DFT results

orthorhombic indium(I) bromide (110) on top of monoclinic zirconium molybdate (001); r²SCAN+rVV10 with HSE06 band edges; valence band offset of InBr with respect to ZrMo2O8: 3.95 eV; conduction band offset of InBr with respect to ZrMo2O8: 0.930 eV
cubic barium fluoride (111) on top of monoclinic AlGa3N4 (010) [wurtzite (11-20)]; r²SCAN+rVV10 with HSE06 band edges; valence band offset of BaF2 with respect to AlGa3N4: -4.16 eV; conduction band offset of BaF2 with respect to AlGa3N4: 0.941 eV
tetragonal copper gallium telluride (110) on top of cubic aluminum antimonide (110); HSE06; valence band offset of CuGaTe2 with respect to AlSb: 0.03 eV
tetragonal strontium molybdate (001) on top of trigonal CaCd2As2 (0001); r²SCAN+rVV10 with HSE06 band edges; valence band offset of SrMoO4 with respect to CaCd2As2: -4.56 eV; conduction band offset of SrMoO4 with respect to CaCd2As2: -0.287 eV
tetragonal potassium azide (100) on top of hexagonal cadmium sulfide (10-10); r²SCAN+rVV10 with HSE06 band edges; valence band offset of KN3 with respect to CdS: -0.720 eV; conduction band offset of KN3 with respect to CdS: 2.61 eV
Cmcm Ta3N5(001) on Cmcm InBr(111); r²SCAN+rVV10 with HSE06 band edges; valence band offset of Ta3N5 with respect to InBr: -1.84 eV; conduction band offset of Ta3N5 with respect to InBr: -0.910 eV
Pnma GdAlO3(100) on Pnma K2SO4(010); r²SCAN+rVV10 with HSE06 band edges (remark: 4f levels left out); valence band offset of GdAlO3 with respect to K2SO4: 1.44 eV; conduction band offset of GdAlO3 with respect to K2SO4: 0.695 eV
trigonal lanthanum oxide (0001) on top of cubic aluminum phosphide (110), lattice match 3; r²SCAN+rVV10 with HSE06 band edges; valence band offset of La2O3 with respect to AlP: -1.90 eV; conduction band offset of La2O3 with respect to AlP: 1.10 eV